Calculated properties

With DFT (r2SCAN), we obtain for TaMo₃ (space group Pm-3m) (remark: without LO-TO splitting) a top zone-centre optical mode of 224 cm^-1.

With a calculation of effective masses (r2SCAN on HSE06's structure, without spin-orbit coupling), we obtain for BiCuOS (bismuth copper oxysulfide) (space group P4/nmm) a lowest hole effective mass in any crystal direction of 0.77 m0, a maximum eigenvalue of the hole effective-mass tensor of 2.81 m0, an energy separation between the highest and second-highest valence bands at the VBM k-point of 0.56 eV, a minimum CB to CB+1 separation ΔE_min around the CBM of 0.14 eV, a minimum energy spacing between the highest and second-highest valence bands near the band edge of 0.36 eV and an energy separation between the CBM and the opposite-spin conduction band edge of 0.00 eV.

With r2SCAN+U, we obtain for V₃O₇ (trivanadium heptoxide) (space group P-1) a D_calc of 3.82 g/cm3. Experimentally, V3O7 (C2/c) has a density of 3.61 g/cm³.

Calculations on Ba₂Ca(BO₃)₂ (space group R-3m) with DFT (r2SCAN) yield an electronic dielectric constant of 3.24, a minimum optical phonon frequency at q = 0 of 39 cm^-1 and a frequency of the highest optical mode at the Γ point (LO–TO splitting included) of 1334 cm^-1.

Calculations on LiCaAuGe (space group F-43m) with DFT (PBEsol) yield a calculated bandgap energy of 0.0 eV.

Calculations on SrPt₃P (space group P4mm) with anisotropic Eliashberg theory in PBEsol yield a superconducting critical temperature T_c (anisotropic Migdal–Eliashberg) of 6.4 K. In experiments on SrPt3P (P4/nmm), the superconducting temperature is 8.5 K (single crystal, electrical resistivity).

With DFT (PBEsol), we obtain for B₂AlPSb₂ (space group I-4m2) a lowest Γ-point phonon frequency excluding acoustic modes (imaginary reported as negative) of 38.09 cm^-1.

Calculations on NaSnAs (space group P63mc) with PET-OMAD-S (machine-learned potential) yield a lowest Γ-point phonon frequency excluding acoustic modes (imaginary reported as negative) of 32.35 cm^-1.

Calculations on CsTi₂OTe₂ (space group P4/mmm) (double counting: fixed, kelvin: 600) with PBEsol+DMFT at 600 K with no U on the anions and a fixed double counting yield a magnetic-ion share of the DMFT DOS at the gap edge where that share is smaller (0 if gapless or if a wide band sets the gap) of 0.0 %.

Calculations on Cs₃AuI₂ (space group P-3m1) with DFT (r2SCAN) yield a D_calc of 4.25 g/cm3, an E_hull (compound itself excluded from the hull) of 27 meV/atom and an E_coh per atom of 2.61 eV atom⁻¹.

Calculations on Fe₃Co₃SiP₂ (space group P-62m) with DFT (r2SCAN) yield a mean atomic volume of 11 Å³ per atom.

With DFT (r2SCAN), we obtain for the (1 1 2) face of Sr₂TiO₄ (strontium orthotitanate) (space group Pnma) a surface energy of 0.9 J/m2.